Simulation summary

CaLa2VO6 [R-3, No. 148] was studied in DFT-r2SCAN, where its unit-cell volume (hexagonal axes, Z = 3) equals 398.3 Å³.
Fe3Co [P4/nmm, No. 129] was studied in DFT-PBEsol, where its cell volume V equals 88.25 Å³ and its number of atoms in the cell equals 8.
Within DFT-PBEsol, IrCuAl [F-43m] is found to have a volume of the conventional unit cell of 178.9 Å³ and a number of formula units Z of 4.
Within DFT-r2SCAN, tetragonal LiYO2 is found to have a volume of the conventional unit cell (Z = 4) of 204.2 Å³.
InNi8CuSn2 [P3m1, No. 156] was studied in DFT-r2SCAN, where its cell volume (Z = 1) equals 152.9 Å³.
Within rVV10, C6H18F2N2Pd [C2/m] is found to have a unit cell volume (Z = 2) of 450.5 Å³.
ZrIrAuZn [I-4m2] was studied in DFT-r2SCAN, where its conventional cell volume equals 131.3 Å³ and its number of atoms in the cell equals 8.
Ag2S [P212121, No. 19] was studied in PET-OMAD-S (machine-learned potential), where its conventional cell volume equals 208.4 Å³ and its number of formula units Z equals 4.
Within DFT-r2SCAN, Mn2Ru2RhSn [P-3m1, No. 164] is found to have a volume of the unit cell (Z = 1) of 87.66 Å³.
Within DFT-r2SCAN, UBC [I41/amd, No. 141] is found to have a cell volume of 586.1 Å³ and a number of formula units Z of 16.
V4BS8 [F-43m, No. 216] was studied in DFT-r2SCAN, where its conventional cell volume (Z = 4) equals 833.0 Å³ and its volume per atom equals 16.02 Å³.
CaCu3O4 [Pm-3n, No. 223] was studied in DFT-HSE06, where its unit cell volume equals 172.0 Å³ and its number of atoms in the cell equals 16.